First-principles data

PrDyYb2S6 in P2_1/m / r²SCAN+rVV10 / volume of the unit cell: 461.0 Å³ / number of atoms in the cell: 20 / volume per atom: 23.05 Å³
B2 PuTe / SevenNet-l3i5 (machine-learned potential) / unit cell volume (Z = 1): 55.14 Å³